Simulation summary

alpha-ZrI2 | r2SCAN | r2SCAN gap without the coupling: 0.28 eV; vs experiment: band gap = 0.1 eV (α (β-MoTe2 type), approximate, electrical)